{"compound": "C14H26MnO20S2", "space_group": "P-1", "method": "r2SCAN+U+rVV10", "density of states effective mass for electrons [m₀]": 4.3, "effective DOS Nc (T = 300 K) [cm⁻³]": 2.2e+20, "ΔE to next CB (same spin) [eV]": 0.64, "separation between the spin-up and spin-down conduction band minima [eV]": 0.00, "hole DOS effective mass [m₀]": 14, "valence-band effective DOS at 300 K [cm⁻³]": 1.2e+21}